Calculated properties

Compound, Symmetry, Method, Computed electronic band gap [eV]
Ni3AuZn, C2/c, r2SCAN, 0.0